Computed values

Formula & Space group & Theory & Result \\
\hline
Al1 Cu1 Pd1 Sc1 & F-43m, #216 & r2SCAN & nearest neighbours (Pd–Al) 2.71 Å; nearest neighbours (Sc–Cu) 2.71 Å; nearest neighbours (Sc–Pd) 2.71 Å \\
C1 Ga1 Ti2 & R-3m, #166 & r2SCAN & nearest neighbours (Ti–C) 2.11 Å; nearest neighbours (Ti–Ga) 2.82 Å \\
Sc2H2BrCl3 & P3m1 & r2SCAN+rVV10 & nearest neighbours (Sc–H) 2.02 Å; nearest neighbours (Sc–Cl) 2.62 Å; nearest neighbours (H–Br) 2.73 Å \\
C2 Sb2 Sc3 Zr1 & P3m1, #156 & r2SCAN & nearest neighbours (Sc–C) 2.31 Å; nearest neighbours (Zr–C) 2.32 Å; nearest neighbours (Zr–Sb) 3.03 Å; nearest neighbours (Sc–Sb) 3.05 Å \\
B2 Br8 Cs1 K1 & P-3, #147 & r2SCAN+rVV10 & nearest neighbours (B–Br) 2.01 Å; nearest neighbours (K–Br) 3.28 Å; nearest neighbours (Cs–Br) 3.80 Å \\
Ni12ZnSn3 & P4/mmm & r2SCAN & nearest neighbours (Ni–Ni) 2.48 Å; nearest neighbours (Ni–Zn) 2.48 Å; nearest neighbours (Ni–Sn) 2.59 Å \\
YRhH3 & Cmcm & r2SCAN & nearest neighbours (Rh–H) 1.66 Å; nearest neighbours (Y–H) 2.31 Å \\
α1-Cr2P2O7 & - & r2SCAN+U & nearest neighbours (P–O) 1.49 Å; nearest neighbours (Cr–O) 1.97 Å \\
Al1 Au1 Te2 & P-1, #2 & r2SCAN+rVV10 & nearest neighbours (Al–Te) 2.68 Å; nearest neighbours (Au–Al) 2.69 Å \\
V2O3 & P-1 & r2SCAN+U & nearest neighbours (V–O) 1.93 Å \\
Cr1 P4 & C2/m, #12 & r2SCAN & nearest neighbours (P–P) 2.18 Å; nearest neighbours (Cr–P) 2.34 Å \\
Au2 Ca3 Ge1 & Cmmm, #65 & r2SCAN & nearest neighbours (Ca–Ge) 3.11 Å; nearest neighbours (Ca–Au) 3.12 Å \\
Al1 K1 S2 & C2/c, #15 & r2SCAN+rVV10 & nearest neighbours (Al–S) 2.25 Å; nearest neighbours (K–S) 3.22 Å \\
Sr2ScPaO6 & P21/c & r2SCAN & nearest neighbours (Sc–O) 2.12 Å; nearest neighbours (Pa–O) 2.17 Å; nearest neighbours (Sr–O) 2.51 Å \\
Br8 Cs3 Mg2 Tl1 & P-3m1, #164 & r2SCAN+rVV10 & nearest neighbours (Mg–Br) 2.43 Å; nearest neighbours (Tl–Br) 3.14 Å; nearest neighbours (Cs–Br) 3.44 Å \\
Fe2 Sb1 & P4/nmm, #129 & r2SCAN & nearest neighbours (Fe–Fe) 2.48 Å; nearest neighbours (Fe–Sb) 2.70 Å \\
YTi2Ga2 & I4/mmm & r2SCAN & nearest neighbours (Ga–Ga) 2.48 Å; nearest neighbours (Ti–Ga) 2.69 Å; nearest neighbours (Y–Ga) 3.11 Å \\
KPu2F8 & C2/m & r2SCAN & nearest neighbours (Pu–F) 2.30 Å; nearest neighbours (K–F) 2.76 Å \\
Cl6 Ti1 V1 & P-31m, #162 & r2SCAN+U+rVV10 & nearest neighbours (Ti–Cl) 2.37 Å; nearest neighbours (V–Cl) 2.44 Å \\
CaAlPaO5 & C2/c & r2SCAN & nearest neighbours (Al–O) 1.77 Å; nearest neighbours (Pa–O) 2.16 Å; nearest neighbours (Ca–O) 2.29 Å \\
Sm2ErYP4 & P2/m & r2SCAN & nearest neighbours (Er–P) 2.83 Å; nearest neighbours (Y–P) 2.84 Å; nearest neighbours (Sm–P) 2.89 Å \\
ordered CdI0.5Br1.5 & C2/m, #12 & r2SCAN+rVV10 & nearest neighbours (Cd–Br) 2.74 Å; nearest neighbours (Cd–I) 2.92 Å \\
Cd1 Mg2 Te3 & Cc, #9 & r2SCAN+rVV10 & nearest neighbours (Mg–Te) 2.78 Å; nearest neighbours (Cd–Te) 2.83 Å \\
As1 C1 Cr2 & P63/mmc, #194 & r2SCAN & nearest neighbours (Cr–C) 2.07 Å; nearest neighbours (Cr–As) 2.56 Å \\
C2H2Cl4 & P212121, #19 & r2SCAN+rVV10 & nearest neighbours (C–H) 1.09 Å; nearest neighbours (C–Cl) 1.77 Å \\
Nb2 Se3 & C2/m, #12 & r2SCAN & nearest neighbours (Nb–Se) 2.57 Å \\
Br8 Pu1 Sn2 Tl1 & P-1, #2 & r2SCAN+U & nearest neighbours (Sn–Br) 2.69 Å; nearest neighbours (Pu–Br) 2.89 Å; nearest neighbours (Tl–Br) 3.26 Å \\
Ag2HgGeSe2S2 & C2 & r2SCAN+rVV10 & nearest neighbours (Ge–S) 2.22 Å; nearest neighbours (Ge–Se) 2.39 Å; nearest neighbours (Ag–S) 2.47 Å; nearest neighbours (Hg–Se) 2.62 Å \\
V2Rh3Ir3 & Pmmm & r2SCAN & nearest neighbours (Rh–Ir) 2.67 Å; nearest neighbours (Rh–Rh) 2.67 Å; nearest neighbours (V–Ir) 2.67 Å \\
Pb2MnTeO6 & Fm-3m & r2SCAN+U & nearest neighbours (Te–O) 1.93 Å; nearest neighbours (Mn–O) 2.12 Å; nearest neighbours (Pb–O) 2.87 Å \\
Ag1 Br6 Sr2 Tl1 & R3, #146 & r2SCAN+rVV10 & nearest neighbours (Ag–Br) 2.86 Å; nearest neighbours (Sr–Br) 3.00 Å; nearest neighbours (Tl–Br) 3.16 Å \\
Rb2CrCl3F & Immm & r2SCAN+U+rVV10 & nearest neighbours (Cr–F) 2.01 Å; nearest neighbours (Cr–Cl) 2.58 Å; nearest neighbours (Rb–Cl) 3.19 Å \\